DFT results

r²SCAN+U gives Cr4(P4O13)(PO4)(P2O7) (P-1) a distance to the convex hull of 13 meV/atom, a D(E$_F$) of 0.17 per eV per atom, an unenhanced Sommerfeld coefficient γ of 13.7 mJ/(mol K²) and a D$_{calc}$ of 3.16 g/cc. r2SCAN meta-GGA predicts that monoclinic Y$_4$PS$_2$ (C2/m) has a distance to the convex hull of 105 meV/atom, a cohesive energy per atom of 5.46 eV/atom, a D(E$_F$) of 0.44 per eV per atom, an unenhanced Sommerfeld coefficient γ of 7.21 mJ/(mol K²) and a D$_{calc}$ of 4.42 g/cc. r2SCAN meta-GGA predicts that Y3PtN (Cmcm) has a distance to the convex hull of 94 meV/atom, a cohesive energy per atom of 5.85 eV/atom, a D(E$_F$) of 0.55 per eV per atom, an unenhanced Sommerfeld coefficient γ of 6.50 mJ/(mol K²), a D$_{calc}$ of 7.61 g/cc and a heat of formation with spin-orbit effects included of -1.283 eV/atom. r2SCAN meta-GGA gives tetragonal Cr$_3$MnPd$_{12}$ (P4/mmm) a distance to the convex hull of 5 meV/atom, a cohesive energy per atom of 4.14 eV/atom, a D(E$_F$) of 1.26 per eV per atom, an unenhanced Sommerfeld coefficient γ of 47.5 mJ/(mol K²) and a D$_{calc}$ of 10.43 g/cc.